DFT results

Formula; Symmetry; Theory; Result
hexagonal Zr-Ni-Al compound ZrNiAl; #189; DFT-r2SCAN; "NN Ni–Al separation 2.44 Å; NN Zr–Ni separation 2.71 Å"
triclinic C₂₂H₂₈N₆O₈Zn; #2; r2SCAN+rVV10; "NN H–O separation 0.98 Å; NN H–C separation 1.08 Å; NN C–O separation 1.25 Å; NN N–C separation 1.32 Å; shortest C–C distance 1.39 Å; NN N–Zn separation 2.09 Å"